DFT-r2SCAN run on LiNe63 (Fm-3m) (remark: the magnetic order is undecided) finished: magnetic moment = 1.00 μB per formula unit
DFT-PBE run on As6Hg5In5Se4 (C2) finished: total magnetization = 0.00 μB per formula unit
DFT-PBEsol run on Cu5Ni2Sc2 (C2/m) finished: total spin moment = 0.00 μB/formula unit
OFR2 run on Ba2NbO6Ru (Fm-3m) finished: magnetic moment = 1.0 μB/formula unit
r²SCAN+rVV10 run on S2Se2SnSr2 (Ama2) finished: net moment = 0.00 μB/formula unit
DFT-r2SCAN run on HfN2Sc (I41/amd) finished: total spin moment = 0.00 μB per formula unit
DFT-r2SCAN run on CeThPt6 (P4/mmm) finished: net moment per formula unit = 0.00 μB
WC run on B2 AsU finished: magnetic moment = 2.60 μB per formula unit